Q: What does PET-MAD-S 1.6 (machine-learned potential) give for VBGe₂ in R3m?
A: The conventional cell volume (hexagonal axes) is 167.1 Å³, the number of atoms in the cell is 12 and the volume per atom is 13.93 Å³.

Q: What does r2SCAN give for tetragonal lanthanum dicarbide in I4/mmm?
A: The conventional cell volume (6 atoms) is 102.8 Å³.

Q: What does SevenNet-0 (machine-learned potential) give for Li6CdGa5 in P3m1?
A: The conventional cell volume (Z = 1) is 190.2 Å³.

Q: What does r2SCAN give for AgAuSn8 in C222?
A: The conventional cell volume (Z = 2) is 512.6 Å³.

Task: estimate the MACE-MPA-0+D3(BJ) (machine-learned potential) result for copper metasilicate in Ibam.
Answer: conventional cell volume 460.3 Å³, number of atoms in the cell 40 and volume per atom 11.51 Å³

Q: What does r²SCAN+U give for Sc₂FeCuO₆ in Cm?
A: The conventional cell volume is 222.2 Å³ and the number of formula units Z is 2.

Task: estimate the r²SCAN+rVV10 result for Bi₄AgPd₃Sr₂ in P-4m2.
Answer: conventional cell volume (Z = 1) 256.7 Å³

Task: estimate the PBEsol result for InCu₂BSe₄ in Ama2 (remark: doubtful: it relaxed to a cell whose proportions differ from the given one's by over 8%).
Answer: conventional cell volume 647.1 Å³ and number of formula units Z 4

Task: estimate the r²SCAN+U result for Np₂CsO₇ in Pm.
Answer: conventional cell volume (10 atoms) 174.5 Å³

Q: What does LDA give for Si₅Ge₃ in Cm?
A: The conventional cell volume is 324.9 Å³ and the number of atoms in the cell is 16.

Q: What does r2SCAN give for TiBeCa₂O₅ in Imma?
A: The conventional cell volume (Z = 4) is 391.3 Å³.

Q: What does r2SCAN give for Sr(OH)Cl·H₂O in Cm?
A: The conventional cell volume is 205.1 Å³ and the number of atoms in the cell is 14.